With r2SCAN with HSE06 band edges, we obtain for O vacancy in La4Al2O9 (P21/c) (site 4e at 0.43 0 0.11) (remark: further charges may be stable) an E_ZPL (hole capture, initial charge +1) of 3.55 eV, a structural relaxation energy after a defect of charge +1 captures a hole of 0.89 eV, a mean phonon energy of the q → q + 1 hole-capture transition with q = +1 of 47 meV, a S (Huang–Rhys, lower bound) for h⁺ capture at q = +1 of 18.9, a classical barrier for nonradiative hole capture in charge state +1 of 1.99 eV and a luminescence peak if a centre of charge +1 captures a hole radiatively of 2.66 eV.

With r2SCAN with HSE06 band edges, we obtain for V_O in orthorhombic Ba4B2ON4 (Cmce) (remark: further charges may be stable) a zero-phonon line energy E_ZPL for capture of an electron by the defect with charge +2 of 2.16 eV, a Franck–Condon shift for electron capture at charge +2 of 0.62 eV, a mean phonon energy E_ph for capture of an electron by the +2 charge state of 42 meV, a lower limit of the Huang-Rhys parameter for electron capture at q = +2 of 14.6, a classical electron capture barrier for charge state +2 of 0.96 eV and a vertical emission energy for radiative electron capture by the +2 state of 1.54 eV.

With hybrid DFT (HSE06), we obtain for Fe_Zn in 4H-zinc(II) sulfide (P63mc) (site 2a at 0 0 0) a zero-phonon line energy E_ZPL for capture of an electron by the defect with charge +1 of 2.79 eV, a Franck–Condon shift for electron capture at charge +1 of 0.33 eV, a mean phonon energy E_ph for capture of an electron by the +1 charge state of 38 meV and a vertical emission energy for radiative electron capture by the +1 state of 2.46 eV.

Calculations on Cd_S in orthorhombic Cd2MgS3 (Imm2) (site 2b at 0 0.5 0.27) with r2SCAN with HSE06 band edges yield a zero-phonon line energy E_ZPL for capture of an electron by the defect with charge +3 of 2.52 eV, a Franck–Condon shift for electron capture at charge +3 of 0.65 eV, a mean phonon energy E_ph for capture of an electron by the +3 charge state of 25 meV, a lower limit of the Huang-Rhys parameter for electron capture at q = +3 of 26.4, a classical electron capture barrier for charge state +3 of 1.33 eV and a vertical emission energy for radiative electron capture by the +3 state of 1.86 eV.

Calculations on H_i in monoclinic Ca4GeN4 (P21/c) with r2SCAN with HSE06 band edges yield a zero-phonon line energy E_ZPL for capture of an electron by the defect with charge 0 of 1.28 eV and a Franck–Condon shift for electron capture at charge 0 of 1.83 eV.

With r2SCAN with HSE06 band edges, we obtain for In_Sn in monoclinic Ta2SnO6 (C2/c) a zero-phonon line energy E_ZPL for capture of an electron by the defect with charge 0 of 1.64 eV, a Franck–Condon shift for electron capture at charge 0 of 0.75 eV, a mean phonon energy E_ph for capture of an electron by the 0 charge state of 49 meV, a lower limit of the Huang-Rhys parameter for electron capture at q = 0 of 15.4, a classical electron capture barrier for charge state 0 of 0.26 eV and a vertical emission energy for radiative electron capture by the 0 state of 0.89 eV.

With DD-RSH-CAM, we obtain for Ti_In in rhombohedral IGZO (ZnInGaO4) (R3m) (remark: further charges may be stable) an E_ZPL (hole capture, initial charge 0) of 3.49 eV, a structural relaxation energy after a defect of charge 0 captures a hole of 1.24 eV, a mean phonon energy of the q → q + 1 hole-capture transition with q = 0 of 68 meV and a S (Huang–Rhys, lower bound) for h⁺ capture at q = 0 of 18.2.

Calculations on C_N in α-trisilicon tetranitride (P31c) (site 2a at 0 0 0.29) with hybrid DFT (HSE06) yield a zero-phonon line energy E_ZPL for capture of an electron by the defect with charge 0 of 3.57 eV, a Franck–Condon shift for electron capture at charge 0 of 0.94 eV, a mean phonon energy E_ph for capture of an electron by the 0 charge state of 93 meV, a lower limit of the Huang-Rhys parameter for electron capture at q = 0 of 10.0, a classical electron capture barrier for charge state 0 of 1.85 eV and a vertical emission energy for radiative electron capture by the 0 state of 2.63 eV.

Calculations on N_i in 4H-carborundum (P63mc) with DD-RSH-CAM yield a zero-phonon line energy E_ZPL for capture of an electron by the defect with charge +1 of 2.28 eV, a Franck–Condon shift for electron capture at charge +1 of 0.46 eV, a mean phonon energy E_ph for capture of an electron by the +1 charge state of 113 meV, a lower limit of the Huang-Rhys parameter for electron capture at q = +1 of 4.1, a classical electron capture barrier for charge state +1 of 1.78 eV and a vertical emission energy for radiative electron capture by the +1 state of 1.82 eV.

With r2SCAN+rVV10 with HSE06 band edges, we obtain for C_As in orthorhombic Sr3As4 (Fdd2) (site 16b at 0.09 0.5 0.0) an E_ZPL (hole capture, initial charge -1) of 0.93 eV, a structural relaxation energy after a defect of charge -1 captures a hole of 0.36 eV, a mean phonon energy of the q → q + 1 hole-capture transition with q = -1 of 27 meV, a S (Huang–Rhys, lower bound) for h⁺ capture at q = -1 of 13.5, a classical barrier for nonradiative hole capture in charge state -1 of 0.23 eV and a luminescence peak if a centre of charge -1 captures a hole radiatively of 0.58 eV.

Calculations on V_O in orthorhombic dicalcium stannate (Ca2SnO4) (Pbam) (site 4g at 0.23 0.05 0) with r2SCAN with HSE06 band edges (remark: further charges may be stable) yield an E_ZPL (hole capture, initial charge +1) of 2.79 eV and a mean phonon energy of the q → q + 1 hole-capture transition with q = +1 of 47 meV.

With r2SCAN with HSE06 band edges, we obtain for O_F in orthorhombic yttrium oxide fluoride (YOF) (Pnma) a zero-phonon line energy E_ZPL for capture of an electron by the defect with charge 0 of 5.35 eV, a Franck–Condon shift for electron capture at charge 0 of 1.47 eV, a mean phonon energy E_ph for capture of an electron by the 0 charge state of 45 meV, a lower limit of the Huang-Rhys parameter for electron capture at q = 0 of 32.4 and a vertical emission energy for radiative electron capture by the 0 state of 3.88 eV.

With r2SCAN with HSE06 band edges, we obtain for F_O in monoclinic MgTi2O10P2 (P21/c) (site 4e at 0.23 0.16 1.0) (remark: further charges may be stable; Its formation energy is below zero at every Fermi level, so either the crystal takes up this defect in bulk, or a competing phase that would limit it isn't listed) an E_ZPL (hole capture, initial charge 0) of 3.50 eV, a structural relaxation energy after a defect of charge 0 captures a hole of 1.02 eV, a mean phonon energy of the q → q + 1 hole-capture transition with q = 0 of 96 meV, a S (Huang–Rhys, lower bound) for h⁺ capture at q = 0 of 10.6, a classical barrier for nonradiative hole capture in charge state 0 of 1.51 eV and a luminescence peak if a centre of charge 0 captures a hole radiatively of 2.48 eV.

With r2SCAN+rVV10 with HSE06 band edges, we obtain for V_S in monoclinic C8H7KO2S (P21/c) a zero-phonon line energy E_ZPL for capture of an electron by the defect with charge +1 of 2.61 eV, a Franck–Condon shift for electron capture at charge +1 of 1.17 eV, a vertical emission energy for radiative electron capture by the +1 state of 1.44 eV and a photoluminescence linewidth at 300 K for recombination of a conduction-band electron with the defect in charge state +1 of 0.66 eV.

With r2SCAN+rVV10 with HSE06 band edges, we obtain for C_P in orthorhombic ZnCaBaP2 (Cmc21) (site 4a at 0 0.16 0.55) a zero-phonon line energy E_ZPL for capture of an electron by the defect with charge 0 of 0.68 eV, a Franck–Condon shift for electron capture at charge 0 of 0.30 eV, a mean phonon energy E_ph for capture of an electron by the 0 charge state of 24 meV, a lower limit of the Huang-Rhys parameter for electron capture at q = 0 of 12.2, a classical electron capture barrier for charge state 0 of 0.12 eV and a vertical emission energy for radiative electron capture by the 0 state of 0.38 eV.

Calculations on S_F in rhombohedral samarium oxide fluoride (SmOF) (R-3m) with r2SCAN with HSE06 band edges (remark: further charges may be stable) yield a zero-phonon line energy E_ZPL for capture of an electron by the defect with charge 0 of 4.24 eV, a Franck–Condon shift for electron capture at charge 0 of 1.20 eV, a mean phonon energy E_ph for capture of an electron by the 0 charge state of 48 meV, a lower limit of the Huang-Rhys parameter for electron capture at q = 0 of 24.9, a classical electron capture barrier for charge state 0 of 1.92 eV and a vertical emission energy for radiative electron capture by the 0 state of 3.04 eV.

With r2SCAN with HSE06 band edges, we obtain for La_Y in A-type yttrium(III) oxide a zero-phonon line energy E_ZPL for capture of an electron by the defect with charge +1 of 5.21 eV, a Franck–Condon shift for electron capture at charge +1 of 1.55 eV, a mean phonon energy E_ph for capture of an electron by the +1 charge state of 45 meV, a lower limit of the Huang-Rhys parameter for electron capture at q = +1 of 34.7, a classical electron capture barrier for charge state +1 of 2.17 eV and a vertical emission energy for radiative electron capture by the +1 state of 3.67 eV.

Calculations on Si_V in wolframite-type indium orthovanadate (P2/c) with r2SCAN with HSE06 band edges yield a zero-phonon line energy E_ZPL for capture of an electron by the defect with charge 0 of 2.11 eV, a Franck–Condon shift for electron capture at charge 0 of 0.71 eV, a mean phonon energy E_ph for capture of an electron by the 0 charge state of 57 meV, a lower limit of the Huang-Rhys parameter for electron capture at q = 0 of 12.4, a classical electron capture barrier for charge state 0 of 0.69 eV and a vertical emission energy for radiative electron capture by the 0 state of 1.40 eV.

Calculations on Gd on Zr's site in Zr3GeO8 (I-42m) (site 2a at 0 0 0) with r2SCAN with HSE06 band edges yield a zero-phonon line energy E_ZPL for capture of an electron by the defect with charge 0 of 5.06 eV, a Franck–Condon shift for electron capture at charge 0 of 1.36 eV, a mean phonon energy E_ph for capture of an electron by the 0 charge state of 53 meV, a lower limit of the Huang-Rhys parameter for electron capture at q = 0 of 25.6, a classical electron capture barrier for charge state 0 of 2.51 eV and a vertical emission energy for radiative electron capture by the 0 state of 3.70 eV.

Calculations on Cr_Cu in 2H-copper indium oxide with r2SCAN with HSE06 band edges yield an E_ZPL (hole capture, initial charge 0) of 1.20 eV, a structural relaxation energy after a defect of charge 0 captures a hole of 0.26 eV, a mean phonon energy of the q → q + 1 hole-capture transition with q = 0 of 70 meV, a S (Huang–Rhys, lower bound) for h⁺ capture at q = 0 of 3.8, a classical barrier for nonradiative hole capture in charge state 0 of 0.84 eV and a luminescence peak if a centre of charge 0 captures a hole radiatively of 0.94 eV.

With r2SCAN with HSE06 band edges, we obtain for N_O in monoclinic Li6HoB3O9 (P21/c) (site 4e at 0.35 0.69 0.16) a zero-phonon line energy E_ZPL for capture of an electron by the defect with charge 0 of 4.10 eV, a Franck–Condon shift for electron capture at charge 0 of 1.47 eV, a mean phonon energy E_ph for capture of an electron by the 0 charge state of 82 meV, a lower limit of the Huang-Rhys parameter for electron capture at q = 0 of 17.9, a classical electron capture barrier for charge state 0 of 1.17 eV and a vertical emission energy for radiative electron capture by the 0 state of 2.63 eV.

With r2SCAN with HSE06 band edges, we obtain for Rb vacancy in CsRb2CdH5 (I4/mcm) (remark: further charges may be stable) a zero-phonon line energy E_ZPL for capture of an electron by the defect with charge 0 of 2.93 eV, a Franck–Condon shift for electron capture at charge 0 of 0.63 eV, a mean phonon energy E_ph for capture of an electron by the 0 charge state of 58 meV, a classical electron capture barrier for charge state 0 of 2.12 eV, a vertical emission energy for radiative electron capture by the 0 state of 2.30 eV and a photoluminescence linewidth at 300 K for recombination of a conduction-band electron with the defect in charge state 0 of 0.50 eV.

With r2SCAN with HSE06 band edges, we obtain for F_i in ferroelectric orthorhombic hafnium dioxide a zero-phonon line energy E_ZPL for capture of an electron by the defect with charge 0 of 4.66 eV, a Franck–Condon shift for electron capture at charge 0 of 1.57 eV, a vertical emission energy for radiative electron capture by the 0 state of 3.09 eV and a photoluminescence linewidth at 300 K for recombination of a conduction-band electron with the defect in charge state 0 of 0.80 eV.

Calculations on Si_Mg in orthorhombic MgSiAsP (I212121) with r2SCAN with HSE06 band edges yield an E_ZPL (hole capture, initial charge +1) of 1.12 eV, a structural relaxation energy after a defect of charge +1 captures a hole of 0.42 eV, a mean phonon energy of the q → q + 1 hole-capture transition with q = +1 of 34 meV, a S (Huang–Rhys, lower bound) for h⁺ capture at q = +1 of 12.3, a classical barrier for nonradiative hole capture in charge state +1 of 0.29 eV and a luminescence peak if a centre of charge +1 captures a hole radiatively of 0.70 eV.

Calculations on O vacancy in ZrO2 (P42/nmc) with r2SCAN with HSE06 band edges (remark: further charges may be stable) yield an E_ZPL (hole capture, initial charge 0) of 4.43 eV, a mean phonon energy of the q → q + 1 hole-capture transition with q = 0 of 50 meV and a luminescence peak if a centre of charge 0 captures a hole radiatively of 3.43 eV.

With r2SCAN with HSE06 band edges, we obtain for V_H in orthorhombic NH4CsF2 (Pnma) (site 8d at 0.17 0.55 0.44) a zero-phonon line energy E_ZPL for capture of an electron by the defect with charge 0 of 4.47 eV, a Franck–Condon shift for electron capture at charge 0 of 2.51 eV, a mean phonon energy E_ph for capture of an electron by the 0 charge state of 108 meV, a classical electron capture barrier for charge state 0 of 0.38 eV, a vertical emission energy for radiative electron capture by the 0 state of 1.96 eV and a photoluminescence linewidth at 300 K for recombination of a conduction-band electron with the defect in charge state 0 of 1.24 eV.

Calculations on C_N in w-boron nitride (P63mc) with r2SCAN with HSE06 band edges yield a zero-phonon line energy E_ZPL for capture of an electron by the defect with charge 0 of 5.36 eV, a Franck–Condon shift for electron capture at charge 0 of 0.33 eV, a mean phonon energy E_ph for capture of an electron by the 0 charge state of 135 meV, a lower limit of the Huang-Rhys parameter for electron capture at q = 0 of 2.4, a classical electron capture barrier for charge state 0 of 19.16 eV and a vertical emission energy for radiative electron capture by the 0 state of 5.03 eV.

With r2SCAN with HSE06 band edges, we obtain for V_Sc in orthorhombic yttrium orthoscandate (YScO3) (Ibca) (site 8b at 0.25 0.25 0.25) (remark: further charges may be stable) a zero-phonon line energy E_ZPL for capture of an electron by the defect with charge -2 of 3.98 eV, a Franck–Condon shift for electron capture at charge -2 of 1.12 eV, a mean phonon energy E_ph for capture of an electron by the -2 charge state of 54 meV, a lower limit of the Huang-Rhys parameter for electron capture at q = -2 of 20.8, a classical electron capture barrier for charge state -2 of 1.82 eV and a vertical emission energy for radiative electron capture by the -2 state of 2.86 eV.

Calculations on Tm_Ca in tetragonal barium calcium tungsten oxide (Ba2CaWO6) (I4/m) with r2SCAN with HSE06 band edges (remark: further charges may be stable) yield an E_ZPL (hole capture, initial charge 0) of 3.97 eV, a structural relaxation energy after a defect of charge 0 captures a hole of 0.82 eV, a mean phonon energy of the q → q + 1 hole-capture transition with q = 0 of 81 meV, a S (Huang–Rhys, lower bound) for h⁺ capture at q = 0 of 10.2, a classical barrier for nonradiative hole capture in charge state 0 of 3.00 eV and a luminescence peak if a centre of charge 0 captures a hole radiatively of 3.14 eV.

Calculations on Zr on La's site in La2MgZnTe5 (Cmc21) (site 4a at 0 0.13 0.38) with r2SCAN+rVV10 with HSE06 band edges yield an E_ZPL (hole capture, initial charge 0) of 0.98 eV, a structural relaxation energy after a defect of charge 0 captures a hole of 0.21 eV, a mean phonon energy of the q → q + 1 hole-capture transition with q = 0 of 16 meV and a luminescence peak if a centre of charge 0 captures a hole radiatively of 0.77 eV.

With r2SCAN with HSE06 band edges, we obtain for Sc_Mg in calcite-type magnesium carbonate an E_ZPL (hole capture, initial charge 0) of 5.65 eV, a structural relaxation energy after a defect of charge 0 captures a hole of 0.87 eV, a mean phonon energy of the q → q + 1 hole-capture transition with q = 0 of 100 meV, a S (Huang–Rhys, lower bound) for h⁺ capture at q = 0 of 8.7, a classical barrier for nonradiative hole capture in charge state 0 of 6.58 eV and a luminescence peak if a centre of charge 0 captures a hole radiatively of 4.78 eV.

Calculations on V_Ge in orthorhombic Ge2ON2 (Cmc21) with r2SCAN with HSE06 band edges (remark: further charges may be stable) yield a zero-phonon line energy E_ZPL for capture of an electron by the defect with charge +1 of 2.91 eV, a Franck–Condon shift for electron capture at charge +1 of 1.58 eV, a vertical emission energy for radiative electron capture by the +1 state of 1.34 eV and a photoluminescence linewidth at 300 K for recombination of a conduction-band electron with the defect in charge state +1 of 0.75 eV.